Calculated properties

[r2SCAN+rVV10] Cs3KCl4 [P4/mmm, no. 123]: total magnetic moment = 0.00 μB per formula unit
[r2SCAN-L] Ni5LiP [P4/mmm, no. 123] (remark: another spin order may be lower): total magnetic moment = 0.88 μB per formula unit